DFT results

According to SevenNet-0 (machine-learned potential), EuRhSi [P4/nmm] has a cell volume (6 atoms) of 126.0 Å³.
At the PBE level, PbHf3C2Ge2 [Cmm2] shows a cell volume of 356.2 Å³ and a number of atoms in the cell of 16.
According to r²SCAN+U+rVV10, FeSnSe2O6 [#2] has a cell volume (Z = 8) of 1134 Å³.
At the r2SCAN level, CuMn3O4 [#160] shows a cell volume (hexagonal axes) of 294.5 Å³ and a number of atoms in the cell of 24.
According to PBE, TiVC2 [#166] has a cell volume (hexagonal axes) of 114.2 Å³ and a number of atoms in the cell of 12.
At the r²SCAN+U level, Li2CeAmMo4O16 [#81] shows a cell volume (24 atoms) of 312.0 Å³ and a volume per atom of 13.00 Å³.
At the r2SCAN level, Ir2InB2 [#70] shows a cell volume of 554.0 Å³ and a number of atoms in the cell of 40.
At the LDA level, MgZnO2 [P4/mmm] shows a cell volume of 36.95 Å³ and a number of formula units Z of 1.
At the r2SCAN level, Ca2Ag3In5 [#36] shows a cell volume of 946.8 Å³, a number of formula units Z of 4 and a volume per atom of 23.67 Å³.
At the r2SCAN level, CuSiB6 [Cmce] shows a cell volume (Z = 8) of 570.2 Å³.
At the r²SCAN+U+rVV10 level, spinel lithium orthomolybdate shows a cell volume (56 atoms) of 586.9 Å³.
At the vdW-DF-C09 level, wurtzite AlN [P63mc] shows a cell volume (4 atoms) of 42.45 Å³ and a volume per atom of 10.61 Å³.
According to r2SCAN, K2IrTa3O12 [#166] has a cell volume (hexagonal axes, 54 atoms) of 837.0 Å³ and a volume per atom of 15.50 Å³.
At the r²SCAN+D3(BJ) level, InGa5Se5S [#8] shows a cell volume of 594.3 Å³ and a number of formula units Z of 2.
According to SevenNet-0 (machine-learned potential), CuAu-I ordered InGaAs2 [P-4m2] has a cell volume of 106.6 Å³ and a number of formula units Z of 1.
According to HSE06, alpha-cristobalite silicon(IV) oxide [#92] has a cell volume of 182.5 Å³, a number of atoms in the cell of 12 and a volume per atom of 15.20 Å³.
At the HSE06 level, AlTe (aluminium monotelluride) [#194] shows a cell volume (8 atoms) of 271.1 Å³.
At the r2SCAN level, LaMnNi3Cu [P63/mmc] shows a cell volume of 180.2 Å³ and a number of atoms in the cell of 12.
At the r2SCAN level, Sr2Ag [#12] shows a cell volume of 479.0 Å³ and a number of formula units Z of 4.
According to PBEsol, ScBi3O6 [#14] has a cell volume (20 atoms) of 288.5 Å³.
According to AM05, ordered K0.5Na0.5Ta0.5Nb0.5O3 [#47] has a cell volume of 125.6 Å³ and a number of atoms in the cell of 10.
At the HSE12s level, BaSr2S3 [#15] shows a cell volume (24 atoms) of 701.3 Å³.
According to PBE, Fe3Si (triiron silicide) [#221] has a cell volume of 45.74 Å³ and a number of atoms in the cell of 4.
At the r²SCAN+SOC level, Al3GaSe6 [Cm] shows a cell volume (20 atoms) of 558.7 Å³.